DFT results

Task: estimate the r2SCAN result for K$_{2}$Mg$_{5}$Pb$_{3}$ in I4/mmm.
Answer: energy above hull 0.0 meV/atom, cohesive energy 2.10 eV/atom, states at Fermi level 0.34 per eV per atom, unenhanced Sommerfeld coefficient 8.0 mJ/(mol K²), density 4.57 g/cm³ and formation energy with spin-orbit coupling -0.251 eV/atom

Task: estimate the harmonic phonons in HSE06 (as a correction to r²SCAN's) result for Ba$_{2}$La$_{2}$O$_{12}$W$_{2}$Zn in R$\bar{3}$.
Answer: vibrational entropy at 298 K by HSE06 464 J/(mol K), harmonic heat capacity at 298 K by HSE06 380 J/(mol K), ratio of the lowest phonon gap's upper edge to its lower (1 if there is no gap) by HSE06 1.08, highest phonon at Γ without the LO shift by HSE06 858 cm⁻¹, most imaginary phonon (negative, or 0 if there is none) by HSE06 0 cm⁻¹ and lowest optical phonon at Γ (negative if imaginary) by HSE06 79 cm⁻¹

Task: estimate the r2SCAN result for CrMnSe$_{4}$V in Cm.
Answer: energy above hull 61 meV/atom, cohesive energy 3.95 eV/atom, states at Fermi level 0.34 per eV per atom, unenhanced Sommerfeld coefficient 5.67 mJ/(mol K²) and density 5.55 g/cm³

Task: estimate the PET-OMAD-S (machine-learned potential) result for BHf$_{4}$N$_{3}$ in Pm$\bar{3}$m.
Answer: lowest optical phonon at the zone centre (negative if imaginary) 138.6 cm⁻¹, mean linear thermal expansion coefficient at 300 K 6.766 10⁻⁶/K, mean Grüneisen parameter at 300 K 1.761, heat capacity at constant pressure at 300 K 157.04 J/(mol K) and entropy at 298.15 K 172.16 J/(mol K)